Simulation summary

Compound & Symmetry & Theory & Volume of the conventional unit cell [Å³] & Number of formula units Z \\
\hline
ZrBaTe3 & Cmmm, orthorhombic & r2SCAN+D3(BJ) & 711.0 & 4 \\